formula	space group	system	functional	surface energy [J/m²]
silver copper gallium selenide (AgCuGa₂Se₄)	I-4	(101)-oriented surface	r²SCAN	0.4
Mg₂Ge₂As₃P (100)	C2	-	r²SCAN	0.8
YbW4C4	I4/m	(120) surface	r²SCAN	2.4
Pd7Te	Fm-3m	(100) surface	r²SCAN	1.3
titanium gold hydride (Ti₃AuH₃)	Pm-3n	(110)-oriented surface, terminated by half a layer of Au, with TiH beneath	r²SCAN	2.1
Dy₇InI₈Cl₁₆ (101)	P2	-	r²SCAN+rVV10	0.1
In2Ge2Te	I41/amd	(100) surface	r²SCAN+rVV10	0.7
Li₅BaYCdBiSb₃ (01-12)	P3m1	-	r²SCAN	0.5